film of tetragonal CuAlSe2(101) on tetragonal CuInS2(101) | r²SCAN+rVV10 | work of separation 1.38 J/m² | shortest distance across 2.25 Å | interface dipole -0.191 eV
monoclinic TlEuOs2O8 in No. 15 | r²SCAN | volume 13.4 Å³ per atom
Ni(BF4)2 in C2/c | r²SCAN+U+rVV10 | calculated band gap 5.30 eV
MgPd7As2Te2 in I4/mmm, P substituting for As, 1 in 4 | TM (remark: doubtful: it includes the strain energy of another functional's geometry) | substitution energy -0.22 eV